Simulation summary

DFT-r2SCAN gives Nb7V [I4/mmm] a states at the Fermi level of 1.25 per eV per atom.

DFT-r2SCAN gives ZrTi2W [P4/mmm] a states at the Fermi level of 1.58 per eV per atom.

DFT-r2SCAN gives Al₃MgSc₄ [P4/mmm] a states at the Fermi level of 0.54 per eV per atom.

DFT-r2SCAN predicts that GaIn₂La [P4/mmm] has a states at the Fermi level of 0.53 per eV per atom.

DFT-r2SCAN predicts that As₃Pt₄Sr₂Zn [P4̄m2] has a states at the Fermi level of 0.43 per eV per atom.

DFT-r2SCAN predicts that ThCr2Si2-type As₂BaCo₂ [I4/mmm] has a states at the Fermi level of 0.59 per eV per atom.

DFT-r2SCAN gives AgAl₂Au₇ [I4/mmm] a states at the Fermi level of 0.29 per eV per atom.

r2SCAN+rVV10 gives AuSe₂Y₃ [Immm] a states at the Fermi level of 0.76 per eV per atom.

DFT-r2SCAN gives InNi₃Y₃ [Cmcm] a states at the Fermi level of 0.74 per eV per atom.

DFT-r2SCAN gives Al₃Ge₂Sc₃Zn [P6̄2m] a states at the Fermi level of 0.48 per eV per atom.

DFT-r2SCAN gives C₅Ru₆Th₂ [P4/mbm] a states at the Fermi level of 0.51 per eV per atom.

DFT-r2SCAN predicts that Ti3Mn2Ge3 [P63/mcm] has a states at the Fermi level of 0.36 per eV per atom.